Calculated properties

| crystal | space group | functional | remark | result |
|---|---|---|---|---|
| CoRhGaAl | #216 | r²SCAN | - | total magnetic moment 0.00 μB/formula unit |
| YCr<sub>2</sub>AlO<sub>6</sub> | #146 | r²SCAN+rVV10 | another spin order may be lower | net magnetic moment 6.0 μB per formula unit |
| TaWPt | P4/nmm | revTPSS | - | total spin moment 0.00 μB/formula unit |
| HfOsSi | #62 | r²SCAN | - | magnetic moment 0.00 μB per formula unit |
| Ge<sub>2</sub>VSbSe<sub>5</sub> | #156 | DFT-LDA | another spin order may be lower | magnetic moment 2.02 μB/formula unit |
| Mg<sub>3</sub>Mn<sub>2</sub>SnBr<sub>18</sub> | #2 | HSE | another spin order may be lower | total spin moment 6.0 μB per formula unit |
| FeCo2Ni4 | Cm | r²SCAN | another spin order may be lower | magnetic moment 9.30 μB/formula unit |
| Sr<sub>2</sub>RhO<sub>4</sub> (distrontium rhodate) | #139 | GGA-PBE | - | M<sub>tot</sub> per f.u. 1.09 μ_B |
| Co<sub>6</sub>AlSi | #123 | r²SCAN | - | magnetic moment per formula unit 9.02 μB |
| FeCu<sub>3</sub> | #123 | GGA-PBEsol | - | magnetic moment 0.00 μB/formula unit |
| Ca<sub>2</sub>EuUN<sub>4</sub> | #139 | r²SCAN | the magnetic order is undecided | total magnetic moment 7.00 μB per formula unit |
| In<sub>6</sub>AsP<sub>5</sub> | #157 | r²SCAN+rVV10 | - | magnetic moment 0.00 μB/formula unit |
| SrCa2SbBO3 | P63/mmc | r²SCAN | - | total spin moment per formula unit 0.00 μB |
| MgSnTaS<sub>6</sub> | #149 | r²SCAN | - | total magnetic moment 0.00 μB/formula unit |
| cubic perovskite rubidium niobate | - | r²SCAN | - | net moment 0.00 μB/formula unit |
| VF<sub>2</sub> (vanadium difluoride) | #136 | TPSS | other calculations of this phase find no net moment | total spin moment per formula unit 3.0 μB |
| Ti<sub>2</sub>CoAl | #216 | WC | another spin order may be lower | total spin moment 2.0 μB/formula unit |
| KHg<sub>2</sub>NbMo<sub>2</sub>Te<sub>2</sub>Se<sub>4</sub> | #8 | r²SCAN | - | net magnetic moment 0.00 μB/formula unit |
| Gd<sub>2</sub>Cu<sub>2</sub>GeSn | #187 | PBEsol+SOC | another spin order may be lower | magnetic moment 14.03 μB/formula unit |
| ZnCrMoO<sub>4</sub> | #74 | r²SCAN+U | - | net moment per formula unit 0.00 μB |
| SrCu<sub>7</sub>Mn<sub>4</sub>GaGe<sub>3</sub>Se<sub>16</sub> | #1 | HSE | - | total magnetic moment per formula unit 0.00 μB |
| NiGaTe<sub>2</sub> | #122 | r²SCAN+rVV10 | - | net magnetic moment 0.49 μB per formula unit |
| C14 TiMn<sub>2</sub> | - | r²SCAN+D4 | in its own antiferromagnetic order | magnetic moment 0.00 μB per formula unit |
| La6Ir3Te | P21/m | r²SCAN+rVV10 | - | net moment 0.00 μB/formula unit |
| CrMnO<sub>4</sub> | #63 | GGA-PBEsol | not the ground state | total spin moment per formula unit 4.94 μB |
| Cs2AgBiCl6 double perovskite | Fm-3m | HSEsol | - | magnetic moment 0.00 μB per formula unit |
| MoBe<sub>8</sub>Sn<sub>4</sub>Si<sub>3</sub>P<sub>16</sub> | #82 | HSEsol | - | total magnetic moment 0.00 μB per formula unit |
| BiPaO<sub>4</sub> | #166 | r²SCAN+rVV10 | - | total spin moment per formula unit 0.00 μB |
| ilmenite-type ZnGeO3 | R-3 | GGA-PBEsol | - | total magnetic moment 0.00 μB per formula unit |
| MnS (manganese monosulfide) | #36 | WC | - | magnetic moment 0.00 μB per formula unit |
| NaScTi<sub>2</sub>O<sub>6</sub> | #146 | r²SCAN | - | total spin moment 0.00 μB per formula unit |
| olivine lithium ferrophosphate | - | r²SCAN+U | - | net magnetic moment 0.00 μB per formula unit |